{"compound": "Li2ZnTiO4", "space_group": "Pmn21", "method": "r2SCAN", "unit-cell volume [Å³]": 176.6, "number of formula units Z": 2}
{"compound": "Ti6Ga2P", "space_group": "P-62m", "method": "r2SCAN", "unit-cell volume (9 atoms) [Å³]": 142.9}
{"compound": "Cd3Ag", "space_group": "Cmmm", "method": "r2SCAN", "unit-cell volume [Å³]": 159.8, "number of atoms in the cell": 8}
{"compound": "Sc4FePd2Zn", "space_group": "R-3m", "method": "r²SCAN+rVV10", "unit-cell volume (hexagonal axes) [Å³]": 410.2, "number of formula units Z": 3, "volume per atom [Å³]": 17.09}
{"compound": "SiGeO4", "space_group": "P1", "method": "r2SCAN", "unit-cell volume [Å³]": 185.5, "number of atoms in the cell": 12, "volume per atom [Å³]": 15.46}
{"compound": "FeCo3B4", "space_group": "Pm", "method": "PBEsol", "unit-cell volume [Å³]": 60.78, "number of formula units Z": 1}
{"compound": "ZnTl2SnSb4", "space_group": "I-42m", "method": "MACE-MPA-0 (machine-learned potential)", "unit-cell volume (16 atoms) [Å³]": 561.5}
{"compound": "ZrNb3Si2Ge2", "space_group": "Pmm2", "method": "PET-OMat-S (machine-learned potential)", "remark": "doubtful: it relaxed to a cell whose proportions differ from the given one's by over 8%", "unit-cell volume [Å³]": 138.1, "number of formula units Z": 1, "volume per atom [Å³]": 17.26}
{"compound": "La17Sc6SbO36", "space_group": "P1", "method": "HSE06", "unit-cell volume [Å³]": 982.2, "number of formula units Z": 1}
{"compound": "La9Rh2Si2P7", "space_group": "I4/mmm", "method": "r2SCAN", "unit-cell volume (Z = 2) [Å³]": 1045}
{"compound": "Mo3WS8", "space_group": "Imm2", "method": "r²SCAN+D3(BJ)", "unit-cell volume (24 atoms) [Å³]": 430.0, "volume per atom [Å³]": 17.92}
{"compound": "Gd2Mg2O5", "space_group": "P21/m", "method": "r2SCAN", "unit-cell volume (Z = 2) [Å³]": 233.8}